When Al₆NbTi [P4/mmm] is calculated with r2SCAN, the resistivity from phonons at 300 K (in the basal plane) is 16.75 μΩ cm, the resistivity from phonons at 300 K (along c) is 21.16 μΩ cm, the electron-phonon coupling constant λ is 0.125 and the electrons' mean free path at 300 K is 16.23 nm.
When TiNbCu2Si4 [P4mm] is calculated with r2SCAN, the resistivity from phonons at 300 K (in the basal plane) is 14.16 μΩ cm, the resistivity from phonons at 300 K (along c) is 70.96 μΩ cm, the electron-phonon coupling constant λ is 0.153 and the electrons' mean free path at 300 K is 17.35 nm.
When InPdTiMg [P4mm] (using the MgTiCuIn cell parameters) is calculated with r2SCAN, the resistivity from phonons at 300 K (in the basal plane) is 48.28 μΩ cm, the resistivity from phonons at 300 K (along c) is 34.76 μΩ cm, the electron-phonon coupling constant λ is 0.628 and the electrons' mean free path at 300 K is 4.603 nm.
When Ti3VC2Si2 [P3m1] is calculated with r2SCAN, the resistivity from phonons at 300 K (in the basal plane) is 30.10 μΩ cm, the resistivity from phonons at 300 K (along c) is 44.15 μΩ cm and the electrons' mean free path at 300 K is 4.330 nm.
When NbRu4Zn2Ge [P4/mmm] is calculated with r2SCAN, the resistivity from phonons at 300 K (in the basal plane) is 18.33 μΩ cm, the resistivity from phonons at 300 K (along c) is 20.01 μΩ cm, the electron-phonon coupling constant λ is 0.356 and the electrons' mean free path at 300 K is 5.702 nm.
When Al₉CuAg₂ [P3̄m1] is calculated with r2SCAN, the resistivity from phonons at 300 K (in the basal plane) is 7.479 μΩ cm, the resistivity from phonons at 300 K (along c) is 7.850 μΩ cm, the electron-phonon coupling constant λ is 0.569 and the electrons' mean free path at 300 K is 9.671 nm.
When Ta₂Ti [I4/mmm] (using the TiV₂ cell parameters) is calculated with r2SCAN (remark: doubtful), the resistivity from phonons at 300 K (in the basal plane) is 37.11 μΩ cm, the resistivity from phonons at 300 K (along c) is 52.65 μΩ cm, the electron-phonon coupling constant λ is 2.550 and the electrons' mean free path at 300 K is 1.085 nm.
We ran r2SCAN on NiAs-type titanium monoarsenide (P = 8 GPa) and found that its resistivity from phonons at 300 K (in the basal plane) is 42.41 μΩ cm, its resistivity from phonons at 300 K (along c) is 19.98 μΩ cm, its electron-phonon coupling constant λ is 0.329 and its electrons' mean free path at 300 K is 4.322 nm.
When Zn₂Pt₂Si [P3̄m1] (using the Pt₂Zn₂Ge cell parameters) is calculated with r2SCAN, the resistivity from phonons at 300 K (in the basal plane) is 12.70 μΩ cm, the resistivity from phonons at 300 K (along c) is 24.28 μΩ cm, the electron-phonon coupling constant λ is 0.515 and the electrons' mean free path at 300 K is 7.743 nm.
When ZrNbGe2Sb2 [P4mm] is calculated with r2SCAN, the resistivity from phonons at 300 K (in the basal plane) is 21.87 μΩ cm, the resistivity from phonons at 300 K (along c) is 114.7 μΩ cm, the electron-phonon coupling constant λ is 0.297 and the electrons' mean free path at 300 K is 9.726 nm.
We ran PBEsol on V₆CN₂ [P312] (using the Ta₆CN₂ cell parameters) and found that its resistivity from phonons at 300 K (in the basal plane) is 135.9 μΩ cm, its resistivity from phonons at 300 K (along c) is 65.54 μΩ cm, its electron-phonon coupling constant λ is 0.607 and its electrons' mean free path at 300 K is 1.753 nm.
We ran r2SCAN on Pt₆YB₂ [P6/mmm] and found that its resistivity from phonons at 300 K (in the basal plane) is 9.220 μΩ cm, its resistivity from phonons at 300 K (along c) is 6.814 μΩ cm, its electron-phonon coupling constant λ is 0.227 and its electrons' mean free path at 300 K is 17.50 nm.
We ran r2SCAN on Hf₂MgB₆ [P6/mmm] and found that its resistivity from phonons at 300 K (in the basal plane) is 8.432 μΩ cm, its resistivity from phonons at 300 K (along c) is 10.61 μΩ cm, its electron-phonon coupling constant λ is 0.267 and its electrons' mean free path at 300 K is 19.25 nm.
When Al₂CuBa [R3̄m] (using the BaPtAl₂ cell parameters) is calculated with r2SCAN, the resistivity from phonons at 300 K (in the basal plane) is 26.59 μΩ cm, the resistivity from phonons at 300 K (along c) is 69.43 μΩ cm, the electron-phonon coupling constant λ is 0.708 and the electrons' mean free path at 300 K is 5.789 nm.
We ran r2SCAN on Nb3W2Mo4 [P-3m1] and found that its resistivity from phonons at 300 K (in the basal plane) is 4.965 μΩ cm, its resistivity from phonons at 300 K (along c) is 6.199 μΩ cm, its electron-phonon coupling constant λ is 0.235 and its electrons' mean free path at 300 K is 18.13 nm.
We ran r2SCAN on YZrSnC [P63mc] and found that its resistivity from phonons at 300 K (in the basal plane) is 14.88 μΩ cm, its resistivity from phonons at 300 K (along c) is 241.0 μΩ cm, its electron-phonon coupling constant λ is 0.243 and its electrons' mean free path at 300 K is 12.14 nm.